Simulation summary

crystal & space group & theory & result & experiment \\
\hline
AuSnIrSe3 & Cmcm & r2SCAN & hull distance 116 meV atom⁻¹; atomization energy per atom 3.84 eV atom⁻¹; density of states at the Fermi level 0.42 per eV per atom; bare Sommerfeld coefficient 6.00 mJ/(mol K²); crystal density 8.87 g cm⁻³; DFT+SOC formation energy -0.268 eV atom⁻¹ & - \\
FeLaSn & P4/nmm, #129 & r2SCAN & hull distance 232 meV atom⁻¹; atomization energy per atom 4.33 eV atom⁻¹; density of states at the Fermi level 0.52 per eV per atom; bare Sommerfeld coefficient 3.66 mJ/(mol K²); crystal density 6.80 g cm⁻³; DFT+SOC formation energy -0.383 eV atom⁻¹ & - \\
Sc2IrAl3 & P63/mmc & r2SCAN & hull distance 0.0 meV atom⁻¹; atomization energy per atom 5.20 eV atom⁻¹; density of states at the Fermi level 0.25 per eV per atom; bare Sommerfeld coefficient 3.54 mJ/(mol K²); crystal density 5.90 g cm⁻³; DFT+SOC formation energy -0.868 eV atom⁻¹ & - \\
PaSc$_{3}$Te$_{8}$Tl$_{4}$ & R$\bar{3}$m, #166 & r2SCAN+rVV10 & hull distance 27 meV atom⁻¹; atomization energy per atom 4.04 eV atom⁻¹; density of states at the Fermi level 0.22 per eV per atom; bare Sommerfeld coefficient 8.5 mJ/(mol K²); crystal density 7.13 g cm⁻³; DFT+SOC formation energy -0.942 eV atom⁻¹ & - \\
In$_{3}$La$_{12}$Y & P4/mmm, #123 & r2SCAN & hull distance 18 meV atom⁻¹; atomization energy per atom 3.93 eV atom⁻¹; density of states at the Fermi level 1.18 per eV per atom; bare Sommerfeld coefficient 44.5 mJ/(mol K²); crystal density 6.43 g cm⁻³ & - \\
Ag$_{2}$Au$_{8}$Sn & C2/m, #12 & r2SCAN & hull distance 35 meV atom⁻¹; atomization energy per atom 3.34 eV atom⁻¹; density of states at the Fermi level 0.27 per eV per atom; bare Sommerfeld coefficient 7.0 mJ/(mol K²); crystal density 16.05 g cm⁻³; DFT+SOC formation energy -0.026 eV atom⁻¹ & - \\
Y3MgIn3Te8 & R-3m & r2SCAN+rVV10 & hull distance 114 meV atom⁻¹; atomization energy per atom 3.87 eV atom⁻¹; density of states at the Fermi level 0.45 per eV per atom; bare Sommerfeld coefficient 15.8 mJ/(mol K²); crystal density 5.66 g cm⁻³; DFT+SOC formation energy -1.005 eV atom⁻¹ & - \\
Au$_{2}$C$_{3}$Ti$_{5}$ & R$\bar{3}$m, #166 & r2SCAN & hull distance 14 meV atom⁻¹; atomization energy per atom 6.11 eV atom⁻¹; density of states at the Fermi level 0.69 per eV per atom; bare Sommerfeld coefficient 16.2 mJ/(mol K²); crystal density 8.47 g cm⁻³; DFT+SOC formation energy -0.816 eV atom⁻¹ & - \\
Pd5Pt4Ga4 & I4/m & r2SCAN & hull distance 33 meV atom⁻¹; atomization energy per atom 4.76 eV atom⁻¹; density of states at the Fermi level 0.36 per eV per atom; bare Sommerfeld coefficient 11.2 mJ/(mol K²); crystal density 13.73 g cm⁻³; DFT+SOC formation energy -0.544 eV atom⁻¹ & - \\
Mo2FeB2 & P4/mbm & r2SCAN & hull distance 0.0 meV atom⁻¹; atomization energy per atom 6.11 eV atom⁻¹; density of states at the Fermi level 0.38 per eV per atom; bare Sommerfeld coefficient 4.50 mJ/(mol K²); crystal density 8.50 g cm⁻³ & density = 8.441 g/cm³ \\
AlMn$_{4}$Ta & F$\bar{4}$3m, #216 & r2SCAN & hull distance 87 meV atom⁻¹; atomization energy per atom 4.16 eV atom⁻¹; density of states at the Fermi level 0.75 per eV per atom; bare Sommerfeld coefficient 10.62 mJ/(mol K²); crystal density 8.93 g cm⁻³; DFT+SOC formation energy -0.083 eV atom⁻¹ & - \\
VRh4Zn3 & Pmmm & r2SCAN & hull distance 24 meV atom⁻¹; atomization energy per atom 4.35 eV atom⁻¹; density of states at the Fermi level 0.47 per eV per atom; bare Sommerfeld coefficient 8.88 mJ/(mol K²); crystal density 10.22 g cm⁻³ & - \\